Simulation summary

formula & symmetry & system & functional & result \\
\hline
YAuGa & Pnma & wavelength: 633, thickness: 10 & PBE & chroma C* 5; planar-surface α_s 44 %; luminous transmittance T_lum at a film thickness of 10 nm 33 %; spectral width of the hyperbolic region 0.00 eV \\
beta-LuAlB₄ & - & wavelength: 633, thickness: 10 & r2SCAN+rVV10 & chroma C* 4; planar-surface α_s 46 %; T_vis (daylight, 10 nm thick film) 40 %; spectral width of the hyperbolic region 0.00 eV; polarization contrast in reflectance at 633 nm 35 points \\